RhCo11 (space group Pmm2) / PBEsol / unit cell volume (12 atoms): 128.2 Å³
Nb3B3C (space group Cmcm) / r2SCAN / unit cell volume: 293.4 Å³ / number of atoms in the cell: 28 / volume per atom: 10.48 Å³
PbO (lead(II) oxide) (space group P4$_2$/mnm) / PBEsol / unit cell volume (Z = 4): 145.1 Å³
CeHf$_3$O$_8$ (space group P-1) / r2SCAN / unit cell volume (24 atoms): 293.3 Å³
Sc$_3$InAl$_2$N$_6$ (space group Amm2) / PBEsol / unit cell volume (Z = 2): 294.7 Å³
K$_6$Mn$_3$Br$_{14}$ (space group P3) / r2SCAN+U+rVV10 / unit cell volume (Z = 1): 760.8 Å³
Lu$_3$ScZn$_2$In$_2$ (space group I4mm) / HSE12s / unit cell volume (Z = 2): 365.4 Å³
cubic perovskite barium zirconate / LDA / unit cell volume: 70.97 Å³ / number of formula units Z: 1
HfRuB2 (space group Pnma) / r2SCAN / unit cell volume (16 atoms): 179.8 Å³
Ba2InTaO6 (space group Fm-3m) / r2SCAN / unit cell volume (Z = 4): 572.8 Å³
γ''-NbNi$_3$ (space group I4/mmm) / PBEsol / unit cell volume: 95.13 Å³ / number of formula units Z: 2 / volume per atom: 11.89 Å³
erbium cobalt arsenide ErCo₄As₁₂ (space group #204) / PBE / unit cell volume (34 atoms): 586.2 Å³
AuCu (space group P-6m2) / PBEsol / unit cell volume: 28.96 Å³ / number of formula units Z: 1
CdIn$_4$As$_4$S (space group R3m) / PBE / unit cell volume (hexagonal axes, Z = 3): 869.4 Å³ / volume per atom: 28.98 Å³
Li$_3$AsSe$_4$ (space group Pmn2$_1$) / r2SCAN / unit cell volume (Z = 2): 385.3 Å³ / volume per atom: 24.08 Å³
AlB2-type tantalum diboride (space group P6/mmm) / optB86b-vdW / unit cell volume: 27.57 Å³ / number of atoms in the cell: 3
hexagonal nickel antimonide / revTPSS / unit cell volume (Z = 2): 68.28 Å³
Cs$_2$Mn$_3$F$_8$ (space group P-3m1) / r2SCAN+U / unit cell volume: 281.6 Å³ / number of formula units Z: 1
Y2ScB4N (space group R-3m) / r2SCAN / unit cell volume (hexagonal axes): 573.6 Å³ / number of atoms in the cell: 48 / volume per atom: 11.95 Å³
Cu3VO3Te (space group R3m) / LDA+U / unit cell volume (hexagonal axes, 24 atoms): 386.8 Å³
Ta$_2$CSn (space group R-3m) / r2SCAN / unit cell volume (hexagonal axes, Z = 3): 189.8 Å³
Cs$_2$BaSrTe$_2$F$_2$ (space group P4mm) / vdW-DF3-opt2 / unit cell volume: 256.9 Å³ / number of formula units Z: 1
Cu16Cd8HfSn7Te32 (space group I-42m) / r2SCAN+rVV10 / unit cell volume (128 atoms): 3821 Å³ / volume per atom: 29.85 Å³
Au$_5$Zn$_2$Al$_3$ (space group P-1) / r2SCAN / unit cell volume (Z = 2): 338.8 Å³
ScMoGe (space group P4/nmm) / r2SCAN / unit cell volume: 106.0 Å³ / number of formula units Z: 2
Hf$_2$ZrB$_6$ (space group P6/mmm) / r2SCAN / unit cell volume (9 atoms): 90.18 Å³
Gd$_2$IrPtH$_4$ (space group Amm2) / r2SCAN / unit cell volume: 203.5 Å³ / number of atoms in the cell: 16 / volume per atom: 12.72 Å³
U$_5$Co$_3$Ni (space group P3m1) / r2SCAN / unit cell volume: 139.3 Å³ / number of atoms in the cell: 9 / volume per atom: 15.48 Å³
Ba2Au2AsSb (space group P-6m2) / MACE-MPA-0 (machine-learned potential) / unit cell volume: 179.4 Å³ / number of atoms in the cell: 6
GdWB$_2$ (space group C2/m) / r2SCAN / unit cell volume (16 atoms): 215.4 Å³
Sr$_2$PdPtSn$_6$ (space group Amm2) / optB88-vdW / unit cell volume (Z = 2): 556.6 Å³ / volume per atom: 27.83 Å³
Sr$_3$Co$_8$Al (space group P6$_3$/mmc) / PBE / unit cell volume: 399.8 Å³ / number of atoms in the cell: 24